First-principles data

Ta2C (tantalum hemicarbide) (P-31m) by r2SCAN => unit cell volume 124.1 Å³, number of atoms in the cell 9
YNiMn (Pmma) by MACE-MPA-0 (machine-learned potential) (remark: doubtful: it relaxed to a cell whose proportions differ from the given one's by over 8%) => unit cell volume 107.0 Å³, number of atoms in the cell 6
GeSi3O8 (P-4m2) by SevenNet-0 (machine-learned potential) => cell volume (12 atoms) 218.2 Å³, volume per atom 18.18 Å³
Sr4Ag (I4/m) by r2SCAN => unit cell volume 449.7 Å³, number of formula units Z 2
VRhSb (F-43m) by SCAN => volume of the conventional unit cell (Z = 4) 217.0 Å³
BiOF (bismuth oxyfluoride) (Imm2) by PBE => volume of the conventional unit cell 493.5 Å³, number of atoms in the cell 30
InTe (indium monotelluride) (R3m) by PBE+D3(BJ) => conventional cell volume (hexagonal axes, 12 atoms) 422.1 Å³
Co5RhIr6 (Immm) by r2SCAN => unit cell volume (24 atoms) 310.1 Å³